Calculated properties

At the r2SCAN level, CaRhGa3 (I4mm) shows an unscreened Drude ħω_p of 5.74 eV, a minimum unscreened plasma energy over polarizations of 5.30 eV, a lowest plasmon energy of 14.02 eV, a −ε′/ε″ (633 nm) of 1.0, a solar absorptance α_s (opaque) of 30 % and a visible light transmittance of a 10 nm film of 32 %.
According to r2SCAN, Y3RhPd2 (P4/mmm) has an unscreened Drude ħω_p of 5.67 eV, a lowest plasmon energy of 11.17 eV, a −ε′/ε″ (633 nm) of 0.58, a solar absorptance α_s (opaque) of 39 %, a visible light transmittance of a 10 nm film of 45 % and a spectral width of the hyperbolic regime of 0.00 eV.
According to r2SCAN, CrPd5Au2 (I4/mmm) has an unscreened Drude ħω_p of 5.39 eV, a minimum unscreened plasma energy over polarizations of 5.18 eV, a −ε′/ε″ (633 nm) of 0.62, a solar absorptance α_s (opaque) of 32 %, a visible light transmittance of a 10 nm film of 30 % and a spectral width of the hyperbolic regime of 0.00 eV.
According to r2SCAN, SrMg6Ag2 (P4/mmm) has an unscreened Drude ħω_p of 6.29 eV, a minimum unscreened plasma energy over polarizations of 5.13 eV, a lowest plasmon energy of 9.79 eV, a −ε′/ε″ (633 nm) of 1.6, a solar absorptance α_s (opaque) of 15 % and a visible light transmittance of a 10 nm film of 28 %.
At the r2SCAN level, Ti6Al2C (Fm-3m) shows an unscreened Drude ħω_p of 1.95 eV, a lowest plasmon energy of 16.43 eV, a solar absorptance α_s (opaque) of 46 %, a visible light transmittance of a 10 nm film of 23 % and an absorptive part ε_2 of the interband dielectric function averaged from 800 to 2500 nm of 35.
At the r2SCAN level, FrZn3F9 (P6/mmm) shows an unscreened Drude ħω_p of 2.63 eV, a minimum unscreened plasma energy over polarizations of 2.39 eV, a lowest plasmon energy of 2.52 eV, a width Δ(ħω) of the transparency band above the plasmon of 6.39 eV, a −ε′/ε″ (633 nm) of 0.84 and a solar absorptance α_s (opaque) of 51 %.
According to r2SCAN, CaAu2Zn2Ga (P-3m1) has an unscreened Drude ħω_p of 6.91 eV, a minimum unscreened plasma energy over polarizations of 4.92 eV, a lowest plasmon energy of 11.62 eV, a −ε′/ε″ (633 nm) of 0.75 and a solar absorptance α_s (opaque) of 27 %.
At the r2SCAN level, ZnIn5Ga (C2/c) shows an unscreened Drude ħω_p of 7.17 eV, a minimum unscreened plasma energy over polarizations of 6.62 eV, a lowest plasmon energy of 11.32 eV, a −ε′/ε″ (633 nm) of 2.5, a solar absorptance α_s (opaque) of 10 % and a visible light transmittance of a 10 nm film of 14 %.
According to r2SCAN, Sc4CuC2Bi (P-6m2) has an unscreened Drude ħω_p of 3.99 eV, a minimum unscreened plasma energy over polarizations of 0.88 eV, a lowest plasmon energy of 13.17 eV, a solar absorptance α_s (opaque) of 49 %, a visible light transmittance of a 10 nm film of 28 % and a spectral width of the hyperbolic regime of 0.01 eV.
At the r2SCAN+rVV10 level, Y8SiAs3Te4 (R-3m) shows an unscreened Drude ħω_p of 3.84 eV, a minimum unscreened plasma energy over polarizations of 3.15 eV, a lowest plasmon energy of 1.23 eV, a width Δ(ħω) of the transparency band above the plasmon of 0.00 eV, a solar absorptance α_s (opaque) of 63 % and a visible light transmittance of a 10 nm film of 51 %.
According to r2SCAN, Ca3Pd2Ga7 (R-3m) has an unscreened Drude ħω_p of 5.01 eV, a minimum unscreened plasma energy over polarizations of 4.62 eV, a lowest plasmon energy of 13.04 eV, a −ε′/ε″ (633 nm) of 0.69, a solar absorptance α_s (opaque) of 31 % and a visible light transmittance of a 10 nm film of 31 %.
At the r2SCAN+rVV10 level, Sn3SbTe2 (I4mm) shows an unscreened Drude ħω_p of 4.07 eV, a minimum unscreened plasma energy over polarizations of 3.09 eV, a lowest plasmon energy of 14.83 eV, a −ε′/ε″ (633 nm) of 0.77, a solar absorptance α_s (opaque) of 28 % and a visible light transmittance of a 10 nm film of 14 %.
According to r2SCAN, CaRh2Zn4 (P42/mnm) has an unscreened Drude ħω_p of 5.03 eV, a minimum unscreened plasma energy over polarizations of 4.33 eV, a lowest plasmon energy of 6.34 eV, a −ε′/ε″ (633 nm) of 0.45, a solar absorptance α_s (opaque) of 36 % and a visible light transmittance of a 10 nm film of 30 %.
According to r2SCAN, Y2AlB2 (Cmmm) has an unscreened Drude ħω_p of 3.64 eV, a minimum unscreened plasma energy over polarizations of 2.96 eV, a lowest plasmon energy of 16.04 eV, a solar absorptance α_s (opaque) of 51 %, a visible light transmittance of a 10 nm film of 28 % and a spectral width of the hyperbolic regime of 0.00 eV.
At the r2SCAN level, TiMoP2 (P-3m1) shows an unscreened Drude ħω_p of 3.43 eV, a minimum unscreened plasma energy over polarizations of 3.08 eV, a lowest plasmon energy of 21.39 eV, a −ε′/ε″ (633 nm) of 0.07, a solar absorptance α_s (opaque) of 43 % and a visible light transmittance of a 10 nm film of 22 %.
At the r2SCAN level, MgZr3Rh2 (P4mm) shows an unscreened Drude ħω_p of 2.80 eV, a minimum unscreened plasma energy over polarizations of 2.08 eV, a lowest plasmon energy of 13.52 eV, a solar absorptance α_s (opaque) of 42 %, a visible light transmittance of a 10 nm film of 23 % and a spectral width of the hyperbolic regime of 0.00 eV.